| Compound | Symmetry | Case | measured | Functional | Result |
|---|---|---|---|---|---|
| Sr3CrSbO3 | P63/m, #176 | - | - | r²SCAN+rVV10 | D_calc 4.87 g/cm3; decomposition energy (negative if stable) -23 meV/atom; cohesive energy of the solid 5.01 eV atom⁻¹ |
| ZrTi2S6 | P-31m | - | - | derived from perturbation theory for the dielectric response (r²SCAN) | maximum refractive index n over all polarization directions 3.86; largest principal component of the Born dynamical charge on zirconium 7.50 e |
| ThUAs2 | P4/mmm | - | - | r2SCAN meta-GGA | D_calc 9.60 g/cm3; decomposition energy (negative if stable) 14 meV/atom; cohesive energy of the solid 5.68 eV atom⁻¹; electronic DOS g(EF) 0.58 per eV per atom |
| Bi2CoMnO6 | R3 | - | - | r²SCAN+U fit to orders | magnon bandwidth from energy mapping 80 meV; Weiss temperature θ from a fit to spin-configuration energies 229 K; spin-wave stiffness D from energy mapping 100 meV Å² |
| rock-salt strontium oxide | Fm-3m, #225 | +1% biaxial strain in the (111) plane, other dimensions held | unstrained SrO (Fm-3m): electron mass 0.77 m_e (polaron, Hall mobility) | GLLB-SC | average electron effective mass 0.58 mₑ |
| BiSbSe3 | R3m, #160 | 2D form, 1 layer | - | SevenNet-l3i5+D3(BJ) (machine-learned potential) | cleaving energy 0.41 J m⁻² |
| matlockite-type SrBrF | P4/nmm | - | - | DFT (PBE) | volume 22.7 Å^3/atom |
| icosahedral boron arsenide (B6As) | - | C_B defect (next to 6 B), 1 in 24 | undoped B6As (R-3m): band gap 3.47 eV | r2SCAN meta-GGA | calculated largest energy gap near the Fermi level 2.681 eV; calculated gap between the highest occupied and lowest unoccupied levels 0.000 eV |
| chromium(II) oxide | C2/m, #12 | start: HSE06 | - | spin-polarised G0W0@HSE06 (with PBE+U's spin-orbit coupling added) | Eg (HSE06+G0W0+SOC) 3.60 eV; CBM spin splitting (G0W0+SOC, HSE06 starting point) 0.00 eV; energy of the lowest unoccupied d state above the CBM (G0W0 on HSE06, with SOC) 0.19 eV |
| BiNbSe2 | P-6m2, #187 | - | - | r²SCAN+rVV10 | volume 22.9 Å^3/atom |
| ScYGaN3 | P3m1 | - | - | PET-OMAD-S (machine-learned potential) | Hill-averaged shear modulus GH 72.46 GPa; modulus of elasticity (Hill average) 192.5 GPa; second-order elastic constant C11 333.8 GPa; second-order elastic constant C12 138.7 GPa; second-order elastic constant C13 92.58 GPa; second-order elastic constant C33 365.9 GPa |
| Ir2CS | P63/mmc, #194 | - | - | PET-OMat-S (machine-learned potential) | min. optical phonon freq. at Γ (imag. as negative) -100.4 1/cm |
| t-zirconia | - | +3% uniaxial strain along [110] | - | mBJ | average electron effective mass 0.96 mₑ |
| TiTaCN | P3m1 | - | - | revPBE | density of electronic states g(E) within roughly 0.2 eV on either side of the Fermi level 0.283 states/eV per atom; ⟨vF⟩ 4.073 10⁵ m/s |
| diamond cubic silicon | Fd-3m, #227 | - | thermal conductivity 149 W/(m K) (cubic, single crystal) | PET-MAD-S 1.6 (machine-learned potential) | mean κ_lat (T = 300 K) 159.6 W m⁻¹ K⁻¹; orientation-averaged phonon thermal conductivity at 300 K for isotopically pure material 170.4 W m⁻¹ K⁻¹ |
| KW2O6 | Fm-3m | - | - | PBEsol, quasi-harmonic to first order | average linear thermal expansion coefficient at 300 K (PBEsol) 4.0 ppm/°C; DFT-PBEsol average linear TEC in the range 300–1000 K 5.2 ppm/°C; average Grüneisen parameter at 300 K (PBEsol) 1.10; (∂P/∂T)_V at 300 K from PBEsol 2.73 MPa/K |